formula  space group  method  remark  result
CuSiSO2  Pmc21, orthorhombic  rMS-RPBEl  doubtful: the k-mesh, or the interpolation on it, may be too coarse  largest on-site spin moment 0.262 μ_B
CaFe2AsP  I4mm, tetragonal  r2SCAN  -  Ca 3d contribution to N(E_F) in states per eV per Ca atom 0.083; Fe 3d contribution to N(E_F) in states per eV per Fe atom 0.24; As 4s contribution to N(E_F) in states per eV per As atom 0.005; As 4p contribution to N(E_F) in states per eV per As atom 0.035; P 3p contribution to N(E_F) in states per eV per P atom 0.037